Simulation summary

Pt2Mo-type MoNi2 was studied in r²SCAN-L, where its unit cell volume equals 73.37 Å³ and its number of formula units Z equals 2.
Within SevenNet-0 (machine-learned potential), Cu3Au-type ScPt3 is found to have a unit cell volume of 64.40 Å³ and a number of atoms in the cell of 4.
Within r²SCAN+rVV10, strontium magnesium niobate (Sr3MgNb2O9) (No. 164) is found to have a unit cell volume (15 atoms) of 191.0 Å³ and a volume per atom of 12.73 Å³.
FeReS4 (P2/m) was studied in DFT-PBE, where its unit cell volume equals 90.48 Å³ and its number of atoms in the cell equals 6.